First-principles data

Pd5PtGe3 in Amm2, No. 38 / HISS / computed VBM–CBM gap: 0.00 eV